InCdBiCl6 (P312); PET-OMAD-S (machine-learned potential); incompressibility 17 GPa
Na4LiCe3Se8 (sodium lithium cerium selenide) (R-3m, no. 166); r²SCAN+rVV10; magnetic moment at the Ce site 0.41 Bohr magnetons
Li2NiO3 (C2/m); r²SCAN+U; total magnetic moment per atom 0.0 Bohr magnetons per atom
Co2 Sb3 Te1 (Pm, no. 6); DFT (r2SCAN); interband contribution to ε_2 at 0.5 eV 14; interband contribution to ε_2 at 0.75 eV 9.9; interband contribution to ε_2 at 1 eV 11; interband contribution to ε_2 at 1.25 eV 15; interband contribution to ε_2 at 1.5 eV 19; interband contribution to ε_2 at 2 eV 23